Na4Dy3TmSe8 (space group R-3m) / r2SCAN+rVV10 shifted to the HSE06 gap (remark: 4f levels left out) / theoretical E_onset − Eg 0.96 eV / photon energy hν at the 10 per micron onset of direct absorption 3.66 eV / α at 589 nm (direct transitions only) 0.00 per μm / ideal solar cell efficiency for a 0.5 μm thick absorber with direct absorption only 0.9 %
Li3Y3TiS8 (space group R-3m) / r2SCAN shifted to the HSE06 gap / theoretical E_onset − Eg 0.15 eV / photon energy hν at the 10 per micron onset of direct absorption 2.60 eV / α at 589 nm (direct transitions only) 0.00 per μm / ideal solar cell efficiency for a 0.5 μm thick absorber with direct absorption only 16.6 %
C14H14CoN8O2 (space group P21/c) / r2SCAN+rVV10 shifted to the HSE06 gap / theoretical E_onset − Eg 0.08 eV / photon energy hν at the 10 per micron onset of direct absorption 3.17 eV / α at 589 nm (direct transitions only) 0.00 per μm / ideal solar cell efficiency for a 0.5 μm thick absorber with direct absorption only 7.6 %
K3CrPu2Te6 (space group C2/m) / r2SCAN+rVV10 shifted to the HSE06 gap / theoretical E_onset − Eg 0.18 eV / photon energy hν at the 10 per micron onset of direct absorption 1.61 eV / α at 589 nm (direct transitions only) 14 per μm / ideal solar cell efficiency for a 0.5 μm thick absorber with direct absorption only 22.4 %
Bi2Cu2Al2S3Cl8 (space group P63/m) / r2SCAN shifted to the HSE06 gap + SOC / theoretical E_onset − Eg 0.00 eV / photon energy hν at the 10 per micron onset of direct absorption 2.40 eV / α at 589 nm (direct transitions only) 4.9 per μm / ideal solar cell efficiency for a 0.5 μm thick absorber with direct absorption only 29.2 %
NaZr2TiF11 (space group C2/m) / r2SCAN+U shifted to the HSE06 gap / theoretical E_onset − Eg 0.02 eV / photon energy hν at the 10 per micron onset of direct absorption 2.27 eV / ideal solar cell efficiency for a 0.5 μm thick absorber with direct absorption only 22.7 %
Ce2BeS4 (space group P21/m) / r2SCAN shifted to the HSE06 gap / theoretical E_onset − Eg 0.42 eV / photon energy hν at the 10 per micron onset of direct absorption 3.97 eV / α at 589 nm (direct transitions only) 2.6 per μm / ideal solar cell efficiency for a 0.5 μm thick absorber with direct absorption only 17.0 %
SrYbH2Cl2 (space group P4mm) / r2SCAN shifted to the HSE06 gap / theoretical E_onset − Eg 0.05 eV / photon energy hν at the 10 per micron onset of direct absorption 3.64 eV / α at 589 nm (direct transitions only) 0.00 per μm / ideal solar cell efficiency for a 0.5 μm thick absorber with direct absorption only 8.5 %
BaPdH2Cl8 (space group P-1) / r2SCAN+rVV10 shifted to the HSE06 gap / theoretical E_onset − Eg 0.08 eV / photon energy hν at the 10 per micron onset of direct absorption 3.02 eV / α at 589 nm (direct transitions only) 0.00 per μm / ideal solar cell efficiency for a 0.5 μm thick absorber with direct absorption only 10.1 %
RbNpPo2 (space group R-3m) / r2SCAN+rVV10 shifted to the HSE06 gap / theoretical E_onset − Eg 0.02 eV / photon energy hν at the 10 per micron onset of direct absorption 1.99 eV / α at 589 nm (direct transitions only) 8.9 per μm / ideal solar cell efficiency for a 0.5 μm thick absorber with direct absorption only 29.4 %
HgIn2NpBr6 (space group R3) / r2SCAN+rVV10 shifted to the HSE06 gap / theoretical E_onset − Eg 0.06 eV / photon energy hν at the 10 per micron onset of direct absorption 1.93 eV / α at 589 nm (direct transitions only) 0.62 per μm / ideal solar cell efficiency for a 0.5 μm thick absorber with direct absorption only 26.8 %
C12H9Cl3N2Sn (space group P-1) / r2SCAN+rVV10 shifted to the HSE06 gap / theoretical E_onset − Eg 0.08 eV / photon energy hν at the 10 per micron onset of direct absorption 2.70 eV / α at 589 nm (direct transitions only) 0.00 per μm / ideal solar cell efficiency for a 0.5 μm thick absorber with direct absorption only 10.9 %
Y2OI3 (space group C2/m) / r2SCAN+rVV10 shifted to the HSE06 gap / theoretical E_onset − Eg 0.50 eV / photon energy hν at the 10 per micron onset of direct absorption 1.58 eV / α at 589 nm (direct transitions only) 1.0 per μm / ideal solar cell efficiency for a 0.5 μm thick absorber with direct absorption only 15.3 %
K2TlWBr8 (space group P-1) / r2SCAN+U+rVV10 shifted to the HSE06 gap / theoretical E_onset − Eg 0.12 eV / α at 589 nm (direct transitions only) 12 per μm / ideal solar cell efficiency for a 0.5 μm thick absorber with direct absorption only 19.0 %
NdCdCr2O8 (space group I-4m2) / r2SCAN+U shifted to the HSE06 gap (remark: 4f levels left out) / theoretical E_onset − Eg 0.17 eV / photon energy hν at the 10 per micron onset of direct absorption 1.99 eV / ideal solar cell efficiency for a 0.5 μm thick absorber with direct absorption only 17.3 %
Co3TeI7 (space group P1) / r2SCAN+U+rVV10 shifted to the HSE06 gap / theoretical E_onset − Eg 0.05 eV / photon energy hν at the 10 per micron onset of direct absorption 0.72 eV / α at 589 nm (direct transitions only) 7.0 per μm / ideal solar cell efficiency for a 0.5 μm thick absorber with direct absorption only 19.6 %